Simulation summary

Q: What does r2SCAN give for a (100)-oriented PdSi2 surface (Cmce) (terminated by half a plane of Pd over 2 Si)?
A: The mean surface energy is 1.06 J/m² and the mean tensile surface stress averaged over directions is 2.2 N/m.

Task: estimate the PBEsol result for Ir2CoNiAl4 (P4mm).
Answer: net moment 0.1 μB per atom

Task: estimate the PET-OMat-S (machine-learned potential) result for Cu2CdZnO4 (I-42m).
Answer: elastic constant C44 21.43 GPa, Poisson's ratio (Hill average) 0.351, longitudinal speed of sound in a polycrystal 5.261 km/s, transverse speed of sound in a polycrystal 2.518 km/s and elastic Debye temperature 373.2 K

Task: estimate the r2SCAN result for Sc6GaAs2S3 (C2/m).
Answer: elastic constant (C46) -13.1 GPa

Task: estimate the r2SCAN result for LiAgC2 (P-6m2) (-1.5% biaxial strain in the (0001) plane).
Answer: hole mass (harmonic mean over directions) 1.260 m_e, energy relative to the unstrained cell 1.865 meV/atom and mean in-plane stress, positive in tension -1.030 GPa

Task: estimate the isotropic Eliashberg theory in r2SCAN result for NbMoSi (Fmmm) (spin-orbit: if heavy).
Answer: superconducting temperature by isotropic Eliashberg theory in r2SCAN, with any correction for spin-orbit coupling 6.7 K

Q: What does r2SCAN give for ordered In0.25Al0.75As (P-43m)?
A: The mean linear thermal expansion (100 K) is 1.3 ppm/K, the mean linear thermal expansion (200 K) is 3.9 ppm/K, the mean linear thermal expansion (300 K) is 4.9 ppm/K, the mean linear thermal expansion (400 K) is 5.3 ppm/K, the mean linear thermal expansion (500 K) is 5.5 ppm/K and the mean linear thermal expansion (700 K) is 5.7 ppm/K.

Task: estimate the SCAN result for MgYCu2 (Fm-3m) (on the lattice of MgYAu2).
Answer: density of states within about 0.2 eV of the Fermi level 0.755 states/eV per atom and mean Fermi velocity 4.993 10⁵ m/s

Q: What does HSE06 give for YGe2 (I41/amd) (+2% biaxial strain in the (001) plane, other dimensions held)?
A: The density of states within about 0.2 eV of the Fermi level is 0.291 states/eV per atom, the energy relative to the unstrained cell is 9.680 meV/atom and the mean in-plane stress, positive in tension is 3.433 GPa.

Q: What does r2SCAN give for Y6C3OS2 (C2/m)?
A: The shear modulus is 80.4 GPa, the Young's modulus is 196 GPa, the Poisson ratio is 0.22, the density is 5.02 g/cm³, the hydrostatic bulk modulus is 115 GPa and the universal anisotropy index is 0.11.

Q: What does r2SCAN give for the (B(C) + H(i)) complex in cubic diamond (C)?
A: The transition level above valence band (0/-1) is 3.52 eV and the transition level above valence band (-1/-2) is 4.41 eV.

Q: What does r2SCAN give for CsAlSiO4 (Pna21)?
A: The distance to the next valence band is 0.00 eV.